Calculated properties

According to r²SCAN shifted to the HSE06 gap, CmMnAsO (P4/nmm, no. 129) has a computed absorption onset relative to the band gap of 0.11 eV, an E_onset (direct absorption, α = 10/μm) of 2.42 eV, an optical absorption coefficient for vertical transitions at a wavelength of 589 nm of 6.8 per μm and a photovoltaic efficiency limit of a 0.5 μm film from direct optical transitions of 28.0 %.

According to r²SCAN, CuF6Sc (R-3m, no. 166) has a V/N of 10.2 Å^3/atom.

At the r²SCAN level, the (10-10) surface of Ni3Sn-type LaAl3 (P63/mmc) (ending in La over Al) shows a work function Φ of 2.80 eV.

According to r²SCAN with HSE06 band edges, a magnesium dopant on an aluminum site in chalcopyrite AlCuSe2 (in the growth that favours it most) has a formation energy with the Fermi level at midgap of -0.07 eV.

At the r²SCAN+rVV10 level, AgCsS3Te (P21/c, no. 14) (at 300 K) shows a frequency ω at which the normalized cumulative κL of 100 nm grains reaches 50% of 25 cm⁻¹ and a frequency ω at which the normalized cumulative κL of 100 nm grains reaches 90% of 77 cm⁻¹.

According to r²SCAN+rVV10, ordered CdSe0.8S0.2 (R3m, no. 160) has a magnetic moment of 0.00 μB per atom.

At the r²SCAN level, Sr2Cu4ZnGa3 (P-4m2) shows a small-sphere absorption in water over the 400–700 nm range of 27 μm²/μm³ and a small-sphere absorption in water over the 700–1350 nm range of 4.1 μm²/μm³.

According to r²SCAN+rVV10, BeCdTe2 (Cm, no. 8) (at 600 K) has an a-axis lattice thermal conductivity of a single 100 nm grain of 1.1 W/(m K), a b-axis lattice thermal conductivity of a single 100 nm grain of 2.1 W/(m K) and a single-grain lattice thermal conductivity κl (c axis, 100 nm grain) of 1.6 W/(m K).

According to r²SCAN, CuRhSe2 (R-3m, no. 166) has a CBM effective mass of 0.30 mₑ.

According to r²SCAN+rVV10, C14H12N2O (P-1, no. 2) has a distance to the convex hull of 179 meV atom⁻¹, a cohesion energy of 5.20 eV/atom and a density of 1.34 g/cm^3.

At the r²SCAN level, half-Heusler AsIrTi shows a highest polar longitudinal optical phonon frequency of 290 cm⁻¹.

At the r²SCAN+SOC level, Cs2Na12S7 (P-3, no. 147) shows a valence-band spin splitting of 0.00 meV, a spin-splitting coefficient αVB of 0.00 eV Å, a spin-orbit-induced spin splitting in the conduction band of 0.00 meV and a CB spin-splitting coefficient α of 0.00 eV Å.

At the r²SCAN level, INaO6Sr2 (P21/c, no. 14) shows an electric field gradient Vzz at Na of 0.148 ×10²¹ V/m², an asymmetry parameter η of the Na EFG tensor of 0.91, a magnitude of e²qQ/h at the Na site of 0.371 MHz, a highest nuclear quadrupole resonance frequency of sodium of 0.210 MHz, an electric field gradient Vzz at Sr of -4.26 ×10²¹ V/m² and an asymmetry parameter η of the Sr EFG tensor of 0.51.

According to r²SCAN, ZrFeAs (I4/mmm) has a real part of the dielectric constant at a wavelength of 633 nm of 3.9 and an imaginary part of the dielectric function at 633 nm of 22.

At the r²SCAN level, Bi2Pd3Se (C2/c, no. 15) shows a L* of 84, a CIELAB a* of 0.00, a b* coordinate in CIELAB colour space of 2 and a chroma in the CIE L*a*b* colour space of 2.

According to r²SCAN, MnAg3Zn4 (P4/mmm) has an elastic modulus c11 of 153 GPa, an elastic modulus c12 of 62.0 GPa, an elastic modulus c13 of 98.5 GPa, an elastic modulus c33 of 109 GPa, an elastic modulus c44 of 63.2 GPa and an elastic modulus c66 of 32.7 GPa.

According to HSE, Au3Cs4Tl (Pmm2, no. 25) has a computed band gap of 0.00 eV.

At the r²SCAN level, AlB3CaO7 (P3m1, no. 156) shows a density of 3.49 g/cm^3, a decomposition energy (negative if stable) of 238 meV atom⁻¹ and a cohesion energy of 6.40 eV/atom. As measured, AlB3CaO7 (johachidolite, Cmme) has a density of 3.37 g/cm³.

At the r²SCAN+rVV10 level, a rock-salt ThP (100)/cubic ZnSe (110) junction (remark: this method failed a lab check: work of separation) shows a work of separation of 0.611 J/m2.

At the r²SCAN level, Cl6CuLi2Pd (P1, no. 1) shows a computed band gap of 0.61 eV.

At the LDA level, a (110) slab of ordered CaSnAs0.5P0.5 (about 12 Å thick, with Sr for the outermost Ca) shows an electronic density of states near the Fermi level (within about 0.2 eV) of 0.291 states/eV per atom.

According to r²SCAN, Si6V2W (C222, no. 21) has an electric field gradient Vzz at V of -2.66 ×10²¹ V/m², an asymmetry parameter η of the V EFG tensor of 0.23, a magnitude of e²qQ/h at the V site of 3.34 MHz, a highest nuclear quadrupole resonance frequency of vanadium of 0.713 MHz, an electric field gradient Vzz at W of -8.89 ×10²¹ V/m² and an asymmetry parameter η of the W EFG tensor of 0.04.

At the r²SCAN level, LiOsSnTa (F-43m, no. 216) shows a minimum lithium–tin bond distance d_min of 2.74 Å, a minimum lithium–tantalum bond distance d_min of 2.74 Å and a minimum tantalum–osmium bond distance d_min of 2.74 Å.

According to r²SCAN+SOC, quaternary Heusler FeGaMnNi (F-43m, no. 216) has a Mn orbital magnetic moment (spin quantization axis along a) of 0.008 Bohr magnetons, a Fe orbital magnetic moment (spin quantization axis along a) of 0.040 Bohr magnetons and a Ni orbital magnetic moment (spin quantization axis along a) of 0.021 Bohr magnetons.

According to r²SCAN+rVV10, Ba7SbSe5 (Cmcm, no. 63) has an elastic modulus c11 of 62.7 GPa, an elastic modulus c12 of 26.7 GPa, an elastic modulus c13 of 19.4 GPa, an elastic modulus c22 of 50.5 GPa, an elastic modulus c23 of 23.4 GPa and an elastic modulus c33 of 54.8 GPa.

According to r²SCAN shifted to the HSE06 gap, Ag8Se2S (Cm) has a computed absorption onset relative to the band gap of 0.19 eV, an E_onset (direct absorption, α = 10/μm) of 0.86 eV, an optical absorption coefficient for vertical transitions at a wavelength of 589 nm of 52 per μm and a photovoltaic efficiency limit of a 0.5 μm film from direct optical transitions of 12.6 %.

At the HSE level, BBaCaFO3 (Cm, no. 8) shows a computed band gap of 5.64 eV.

At the r²SCAN level, Ca3InP3 (Pnma, no. 62) shows a computed band gap of 1.31 eV.

According to r²SCAN+rVV10, FrH2I (Pmmn) has a distance to the convex hull of 31 meV atom⁻¹, a density of 4.62 g/cm^3 and a heat of formation with spin-orbit effects included of -0.837 eV/atom.

At the r²SCAN+DMFT at 600 K, paramagnetic level, Sr8ScHfV6O24 (Pm-3m) (double counting: following, bands: r2scan, kelvin: 600) shows a PM-state E_gap (DMFT) of 0.0 eV, a largest long-lived local moment of the paramagnet along a single axis from dynamical mean-field theory of 0.89 Bohr magnetons and a largest instantaneous local magnetic moment along one axis from DMFT of 1.62 Bohr magnetons.

At the r²SCAN+rVV10 shifted to the HSE06 gap level, K2SnSeS (P21/m) shows a refractive index at 589 nm nearly parallel to a* of 2.23, a real part of the refractive index for E ∥ b at 589 nm of 2.53 and a n at 589 nm along the indicatrix axis 6° from the crystallographic c axis of 2.53.

At the r²SCAN level, a (0001) slab of Al3C5Zr3 (P63/mmc, no. 194) shows a surface energy γ of 1.78 J/m2.